With r²SCAN+rVV10 with HSE06 band edges, we obtain for SrF2(111) [Fm-3m] deposited on V2O5(001) [P2_1/m] a VBO (SrF2 relative to V2O5) of 0.65 eV and a CBO (SrF2 relative to V2O5) of 6.88 eV.
With r²SCAN+rVV10 with HSE06 band edges, we obtain for C2/c Li3TaO4(001) on Pnma MoO3(100) a VBO (Li3TaO4 relative to MoO3) of 1.70 eV and a CBO (Li3TaO4 relative to MoO3) of 4.65 eV.